r²SCAN with spin–orbit coupling gives BaCaZnP2 (Cmc21) (remark: The undoped crystal's own electrons and holes change the coefficient by 10 μV/K or more up to 10¹⁸ per cm³ at 900 K, and the second set's often at heavier doping and lower temperature too. Those values hang on the gap, and on giving electrons and holes the same relaxation time. r2SCAN usually makes a gap too narrow. HSE06 gives these bands a gap of 1.18 eV) an intrinsic σ/τ along the a axis at 600 K of 0.0021 ×10¹⁸ per Ω m s, an intrinsic σ/τ along the a axis at 900 K of 0.066 ×10¹⁸ per Ω m s, a σb/τ (undoped, 600 K) of 0.00040 ×10¹⁸ per Ω m s, a σb/τ (undoped, 900 K) of 0.012 ×10¹⁸ per Ω m s, an undoped conductivity σ along lattice vector c divided by scattering time τ at 600 K of 0.0012 ×10¹⁸ per Ω m s and an undoped conductivity σ along lattice vector c divided by scattering time τ at 900 K of 0.034 ×10¹⁸ per Ω m s.
r²SCAN with spin–orbit coupling predicts that La2CaTe4 (I-42d) has an intrinsic σ/τ along the a axis at 600 K of 1.5e-05 ×10¹⁸ per Ω m s, an intrinsic σ/τ along the a axis at 900 K of 0.0022 ×10¹⁸ per Ω m s, an undoped conductivity σ along lattice vector c divided by scattering time τ at 600 K of 1e-05 ×10¹⁸ per Ω m s and an undoped conductivity σ along lattice vector c divided by scattering time τ at 900 K of 0.0016 ×10¹⁸ per Ω m s.
r²SCAN with spin–orbit coupling gives Ir5Mg2B2As (P4/mbm) (remark: The undoped crystal's own electrons and holes change the coefficient by 10 μV/K or more up to 10²¹ per cm³ at 300 K, up to 10²¹ at 600 K and up to 10²¹ at 900 K, and the second set's often at heavier doping and lower temperature too. Those values, of which some even have their sign reversed, hang on the overlap, and on giving electrons and holes the same relaxation time. r2SCAN can close a real gap) an intrinsic σ/τ along the a axis at 300 K of 110 ×10¹⁸ per Ω m s, an intrinsic σ/τ along the a axis at 600 K of 110 ×10¹⁸ per Ω m s, an intrinsic σ/τ along the a axis at 900 K of 110 ×10¹⁸ per Ω m s, an undoped conductivity σ along lattice vector c divided by scattering time τ at 300 K of 510 ×10¹⁸ per Ω m s, an undoped conductivity σ along lattice vector c divided by scattering time τ at 600 K of 510 ×10¹⁸ per Ω m s and an undoped conductivity σ along lattice vector c divided by scattering time τ at 900 K of 510 ×10¹⁸ per Ω m s.
r²SCAN with spin–orbit coupling gives PbBa2 (Pnma) (remark: The undoped crystal's own electrons and holes change the coefficient by 10 μV/K or more up to 10¹⁸ per cm³ at 300 K, up to 10¹⁹ at 600 K and up to 10²⁰ at 900 K, and the second set's often at heavier doping and lower temperature too. Those values, of which some even have their sign reversed, hang on the gap, and on giving electrons and holes the same relaxation time. r2SCAN usually makes a gap too narrow) an undoped conductivity σ along lattice vector c divided by scattering time τ at 300 K of 0.018 ×10¹⁸ per Ω m s, an undoped conductivity σ along lattice vector c divided by scattering time τ at 600 K of 0.29 ×10¹⁸ per Ω m s and an undoped conductivity σ along lattice vector c divided by scattering time τ at 900 K of 1.1 ×10¹⁸ per Ω m s.
r²SCAN with spin–orbit coupling predicts that SnHgCu2Se4 (Pmn21) (remark: The undoped crystal's own electrons and holes change the coefficient by 10 μV/K or more up to 10¹⁹ per cm³ at 300 K, up to 10²⁰ at 600 K and up to 10²⁰ at 900 K, and the second set's often at heavier doping and lower temperature too. Those values, of which some even have their sign reversed, hang on the gap, and on giving electrons and holes the same relaxation time. r2SCAN can close a real gap) has an undoped conductivity σ along lattice vector c divided by scattering time τ at 300 K of 0.81 ×10¹⁸ per Ω m s, an undoped conductivity σ along lattice vector c divided by scattering time τ at 600 K of 2.3 ×10¹⁸ per Ω m s and an undoped conductivity σ along lattice vector c divided by scattering time τ at 900 K of 4.1 ×10¹⁸ per Ω m s.
r²SCAN with spin–orbit coupling gives SiS (Cmc21) (remark: The undoped crystal's own electrons and holes change the coefficient by 10 μV/K or more up to 10¹⁹ per cm³ at 600 K and up to 10¹⁹ at 900 K, and the second set's often at heavier doping and lower temperature too. Those values, of which some even have their sign reversed, hang on the gap, and on giving electrons and holes the same relaxation time. r2SCAN usually makes a gap too narrow. HSE06 gives these bands a gap of 0.83 eV) an intrinsic σ/τ along the a axis at 300 K of 0.00096 ×10¹⁸ per Ω m s, an intrinsic σ/τ along the a axis at 600 K of 0.081 ×10¹⁸ per Ω m s, an intrinsic σ/τ along the a axis at 900 K of 0.46 ×10¹⁸ per Ω m s, a σb/τ (undoped, 300 K) of 0.00068 ×10¹⁸ per Ω m s, a σb/τ (undoped, 600 K) of 0.051 ×10¹⁸ per Ω m s and a σb/τ (undoped, 900 K) of 0.25 ×10¹⁸ per Ω m s.
HSE06 with spin–orbit coupling predicts that Ag3PTe4 (Pmn21) has an undoped conductivity σ along lattice vector c divided by scattering time τ at 300 K of 2e-05 ×10¹⁸ per Ω m s, an undoped conductivity σ along lattice vector c divided by scattering time τ at 600 K of 0.0099 ×10¹⁸ per Ω m s and an undoped conductivity σ along lattice vector c divided by scattering time τ at 900 K of 0.11 ×10¹⁸ per Ω m s.
HSE06 with spin–orbit coupling predicts that RhBa2TeO6 (R-3m) has an intrinsic σ/τ along the a axis at 900 K of 0.0019 ×10¹⁸ per Ω m s and an undoped conductivity σ along lattice vector c divided by scattering time τ at 900 K of 0.00032 ×10¹⁸ per Ω m s.
HSE06 with spin–orbit coupling predicts that Al2Pt3Sr (P6/mmm) has an undoped electrical conductivity over relaxation time at 300 K of 590 ×10¹⁸ per Ω m s, an undoped electrical conductivity over relaxation time at 600 K of 610 ×10¹⁸ per Ω m s and an undoped electrical conductivity over relaxation time at 900 K of 620 ×10¹⁸ per Ω m s.
HSE06 with spin–orbit coupling predicts that monoclinic Bi2Rh has an undoped electrical conductivity over relaxation time at 300 K of 12 ×10¹⁸ per Ω m s, an undoped electrical conductivity over relaxation time at 600 K of 22 ×10¹⁸ per Ω m s and an undoped electrical conductivity over relaxation time at 900 K of 34 ×10¹⁸ per Ω m s.
r²SCAN with spin–orbit coupling predicts that MgGeSe2 (P-3m1) (remark: The undoped crystal's own electrons and holes change the coefficient by 10 μV/K or more up to 10¹⁸ per cm³ at 900 K, and the second set's often at heavier doping and lower temperature too. Those values hang on the gap, and on giving electrons and holes the same relaxation time. r2SCAN usually makes a gap too narrow. HSE06 gives these bands a gap of 1.33 eV) has an undoped electrical conductivity over relaxation time at 600 K of 0.00013 ×10¹⁸ per Ω m s and an undoped electrical conductivity over relaxation time at 900 K of 0.010 ×10¹⁸ per Ω m s.
HSE06 with spin–orbit coupling gives AlGaTe2 (P-6m2) an undoped electrical conductivity over relaxation time at 600 K of 0.00014 ×10¹⁸ per Ω m s and an undoped electrical conductivity over relaxation time at 900 K of 0.0085 ×10¹⁸ per Ω m s.